According to r²SCAN+rVV10, monoclinic KSc5Po8 (C2/m) has a unit cell volume of 936.3 Å³ and a number of atoms in the cell of 28.
At the r²SCAN level, hexagonal CeIrPb (P-62m) shows a unit cell volume of 206.1 Å³ and a number of atoms in the cell of 9.
According to PET-OMAD-S (machine-learned potential), monoclinic Ir3Rh (C2/m) has a unit cell volume (8 atoms) of 111.2 Å³.
At the HSE level, orthorhombic Cu2PdO2 (Cmmm) shows a conventional cell volume of 173.3 Å³, a number of formula units Z of 2 and a volume per atom of 17.33 Å³.
At the HSE06+D3 level, TiTeHI (R3m) shows a conventional cell volume (hexagonal axes) of 245.1 Å³ and a number of formula units Z of 3.
At the r²SCAN level, hexagonal SrNiPdSi (P6_3mc) shows a conventional cell volume (8 atoms) of 158.5 Å³.
According to r²SCAN+U, cubic Ra2GdNpO6 (Fm-3m) has a cell volume (40 atoms) of 693.2 Å³ and a volume per atom of 17.33 Å³.
At the r²SCAN level, tetragonal LaAu2Cu2 (I4/mmm) shows a cell volume (Z = 2) of 197.8 Å³.
According to r²SCAN, orthorhombic ZrTiNi2 (Amm2) has a unit cell volume (8 atoms) of 120.8 Å³ and a volume per atom of 15.10 Å³.
According to PET-OMat-S (machine-learned potential), monoclinic SiC (silicon carbide) (C2/m) has a cell volume V of 353.3 Å³ and a number of formula units Z of 16.
At the PET-OMat-S (machine-learned potential) level, tetragonal AgCuCl2 (P4/mmm) shows a unit cell volume of 78.36 Å³ and a number of formula units Z of 1.
According to r²SCAN, tetragonal Mg2NiCu5 (P4/mmm) has a conventional cell volume (Z = 1) of 101.5 Å³.
At the DFT-LDA level, SrCF (C2/m) shows a volume of the conventional unit cell of 198.7 Å³ and a number of atoms in the cell of 12.
According to GGA-PBEsol, orthorhombic NaGaO2 (sodium gallate) (Pna2_1) has a cell volume of 211.5 Å³ and a number of atoms in the cell of 16.
At the PET-OMAD-S+D3(BJ) (machine-learned potential) level, trigonal CdZnSSe (P3m1) shows a volume of the unit cell of 90.89 Å³ and a number of formula units Z of 1.
At the r²SCAN+rVV10 level, tetragonal Mn2Fe4MgZnN2 (I4/mmm) shows a cell volume of 232.4 Å³ and a number of formula units Z of 2.